Computed values

Compound & Symmetry & System & Theory & Remark & Result \\
\hline
InGa₂P₂As & I4̄m2 & +2.4% biaxial strain in the (001) plane & SCAN0 & - & calculated smallest direct gap 1.990 eV \\
La₈GaGe₂ & C2/m & - & DFT (r2SCAN) & - & calculated band gap 0.00 eV \\
CuNi₂S₄ & Cmmm & - & DFT (r2SCAN) & - & resistivity times mean free path along worst axis 77.2 ×10⁻¹⁶ Ω m² \\
BaGdSb & P4/nmm & - & DFT (r2SCAN) & - & net magnetic moment 2.98 μB/atom \\
CuPd₃O₄ & Pmna & temperature: 300 & r2SCAN+U & without scattering by spins & lattice thermal conductivity in its best direction at 300 K by the Boltzmann equation in r2SCAN+U 58.34 W/(m K); mean lattice thermal conductivity with one isotope of each element at 300 K by the Boltzmann equation in r2SCAN+U 60.28 W/(m K); lattice thermal conductivity along a at 300 K by the Boltzmann equation in r2SCAN+U 58.34 W/(m K); lattice thermal conductivity along b at 300 K by the Boltzmann equation in r2SCAN+U 50.53 W/(m K); lattice thermal conductivity along c at 300 K by the Boltzmann equation in r2SCAN+U 57.34 W/(m K) \\
C9H4OF4 & P1 & - & r2SCAN+rVV10 & - & bulk modulus 15 GPa \\
K₂YHfS₄ & P2/m & - & DFT (r2SCAN) & - & resistivity times mean free path along worst axis 115 ×10⁻¹⁶ Ω m² \\
Cs₂PdI₂Cl₄ & I4/mmm & holes & HSE06 + spin-orbit coupling & - & highest power factor over relaxation time (300 K) 12 ×10¹⁰ W/(m K² s); highest power factor over relaxation time (600 K) 32 ×10¹⁰ W/(m K² s); highest power factor over relaxation time (900 K) 49 ×10¹⁰ W/(m K² s) \\